NiAuSn8 in C222; GGA-PBEsol; cell volume V (20 atoms): 469.7 Å³
Na2CaCu2Si2Se6 in C2; r2SCAN+rVV10; cell volume (Z = 2): 607.6 Å³; volume per atom: 23.37 Å³
Fe3Co4Al in P4/mmm; r²SCAN; unit-cell volume (8 atoms): 91.52 Å³
In2WO6 in P2_12_12_1; r²SCAN; unit-cell volume (72 atoms): 884.9 Å³
Fe5CoGa2 in P-4m2; revTPSS; unit-cell volume (8 atoms): 90.88 Å³
Fe14CoNi in Cmmm; r²SCAN; unit cell volume: 371.2 Å³; number of formula units Z: 2; volume per atom: 11.60 Å³
CsLiZrF6 in P-31c; r²SCAN; unit cell volume: 332.2 Å³; number of formula units Z: 2
TiGaSb in P4/nmm; PET-OMat-S (machine-learned potential); cell volume V: 116.7 Å³; number of atoms in the cell: 6
Ba7PS5 in Cmcm; r2SCAN+rVV10; unit cell volume (Z = 4): 1778 Å³
C15 TaV2; r²SCAN; unit-cell volume: 358.0 Å³; number of atoms in the cell: 24; volume per atom: 14.92 Å³
LaAgZnAl2 in Imm2; BEEF-vdW; volume of the unit cell: 213.1 Å³; number of formula units Z: 2
KNbSe3 in Amm2; GGA-PBEsol; conventional cell volume (10 atoms): 263.5 Å³
Na3Mn2BiO6 in C2; SevenNet-0 (machine-learned potential); unit cell volume: 305.8 Å³; number of formula units Z: 2
MnNiZn2 in P4/mmm; PET-OMat-S (machine-learned potential); cell volume V (4 atoms): 51.03 Å³; volume per atom: 12.76 Å³
RuFe2ZnC in P4/mmm; MACE-MPA-0 (machine-learned potential); cell volume (Z = 1): 58.47 Å³
RaMgF4 in Cmc2_1; r²SCAN; cell volume V (24 atoms): 357.1 Å³
BaSrLaNbO6 in Cm; HSE; unit cell volume: 311.1 Å³; number of formula units Z: 2
SnSi3Ge4 in R3m; HSE; unit cell volume (hexagonal axes): 554.3 Å³; number of atoms in the cell: 24
zinc-blende GaP; GGA-PBE; volume of the unit cell (8 atoms): 167.3 Å³; volume per atom: 20.92 Å³
VHfS4 in I-4; GGA-PBEsol; cell volume V: 290.6 Å³; number of formula units Z: 2; volume per atom: 24.22 Å³
NaAg2BiI6 in R3; r2SCAN+rVV10; unit cell volume (hexagonal axes, Z = 3): 1067 Å³
CdSnPSb in I212121; LDA; volume of the conventional unit cell: 452.9 Å³; number of atoms in the cell: 16
Cd2PdF6 in Cmce; r2SCAN+rVV10; unit-cell volume (36 atoms): 465.1 Å³
YAs2P in Pm; PET-OMat-S (machine-learned potential); unit cell volume: 85.19 Å³; number of atoms in the cell: 4
NiPd in P4mm; MACE-MPA-0 (machine-learned potential); cell volume V (Z = 3): 79.56 Å³; volume per atom: 13.26 Å³
In4As3Sb in Cm; SevenNet-l3i5+D3(BJ) (machine-learned potential); unit-cell volume: 957.1 Å³; number of atoms in the cell: 32; volume per atom: 29.91 Å³
Sr3La(CN2)2F5 in P1; r2SCAN+rVV10; unit cell volume (Z = 1): 243.9 Å³; volume per atom: 16.26 Å³
TaNb3As4Se4 in C2; r2SCAN+SOC; unit cell volume (24 atoms): 456.0 Å³; volume per atom: 19.00 Å³
La6In2AlGe in F222; HSE12; cell volume (Z = 4): 1227 Å³
MnNi4Ge6 in I-42m; GAM (remark: doubtful: it relaxed to a cell whose proportions differ from the given one's by over 8%); unit cell volume (22 atoms): 337.9 Å³
GeAs4Te7 in P-3m1; r2SCAN+D4; cell volume V: 335.5 Å³; number of formula units Z: 1
rock-salt PbTe in Fm-3m; OFR2; volume of the conventional unit cell (Z = 4): 269.2 Å³; volume per atom: 33.65 Å³